amorphous Hf44Si35Al21 oxide was studied in r2SCAN+rVV10 (remark: a learned potential made the glass; this method failed its lab check; its conductivities tend to be low), where its kAF (T = 100 K) equals 0.331 W/(m·K), its kAF (T = 150 K) equals 0.462 W/(m·K), its kAF (T = 200 K) equals 0.562 W/(m·K), its kAF (T = 250 K) equals 0.638 W/(m·K), its kAF (T = 400 K) equals 0.771 W/(m·K) and its kAF (T = 500 K) equals 0.817 W/(m·K). a-As45Se55 was studied in r2SCAN+rVV10 (remark: a learned potential made the glass; this method failed its lab check; its conductivities tend to be low), where its kAF (T = 100 K) equals 0.136 W/(m·K), its kAF (T = 150 K) equals 0.146 W/(m·K), its kAF (T = 200 K) equals 0.150 W/(m·K), its kAF (T = 250 K) equals 0.152 W/(m·K), its kAF (T = 400 K) equals 0.155 W/(m·K) and its kAF (T = 500 K) equals 0.155 W/(m·K). amorphous 75HfO2-25Al2O3 (mol%) was studied in r2SCAN+rVV10 (remark: a learned potential made the glass; this method failed its lab check; its conductivities tend to be low), where its kAF (T = 100 K) equals 0.383 W/(m·K), its kAF (T = 150 K) equals 0.562 W/(m·K), its kAF (T = 200 K) equals 0.705 W/(m·K), its kAF (T = 250 K) equals 0.814 W/(m·K), its kAF (T = 400 K) equals 0.996 W/(m·K) and its kAF (T = 500 K) equals 1.05 W/(m·K). Within r2SCAN+rVV10, a-Si26C45N7H22 (2.226 g/cc) (remark: a learned potential made the glass; this method failed its lab check; its conductivities tend to be low) is found to have a kAF (T = 100 K) of 0.383 W/(m·K), a kAF (T = 150 K) of 0.593 W/(m·K), a kAF (T = 200 K) of 0.746 W/(m·K), a kAF (T = 250 K) of 0.854 W/(m·K), a kAF (T = 400 K) of 1.03 W/(m·K) and a kAF (T = 500 K) of 1.09 W/(m·K). a-As10Se60Te30 was studied in r2SCAN+rVV10 (remark: a learned potential made the glass; this method failed its lab check; its conductivities tend to be low), where its kAF (T = 600 K) equals 0.137 W/(m·K). amorphous 72.2SiO2–27.8Na2O (mol%) was studied in r2SCAN+rVV10 (remark: a learned potential made the glass; this method failed its lab check; its conductivities tend to be low), where its kAF (T = 100 K) equals 0.447 W/(m·K), its kAF (T = 150 K) equals 0.592 W/(m·K), its kAF (T = 200 K) equals 0.686 W/(m·K), its kAF (T = 250 K) equals 0.752 W/(m·K), its kAF (T = 400 K) equals 0.866 W/(m·K) and its kAF (T = 500 K) equals 0.907 W/(m·K). Within r2SCAN+rVV10, a-As47Ge13Se40 (remark: a learned potential made the glass; this method failed its lab check; its conductivities tend to be low) is found to have a kAF (T = 100 K) of 0.136 W/(m·K), a kAF (T = 150 K) of 0.145 W/(m·K), a kAF (T = 200 K) of 0.149 W/(m·K), a kAF (T = 250 K) of 0.151 W/(m·K), a kAF (T = 400 K) of 0.153 W/(m·K) and a kAF (T = 500 K) of 0.154 W/(m·K). Within r2SCAN+rVV10, a-C52Si24H19O5 (2.405 g/cc) (remark: a learned potential made the glass; this method failed its lab check; its conductivities tend to be low) is found to have a kAF (T = 600 K) of 1.12 W/(m·K).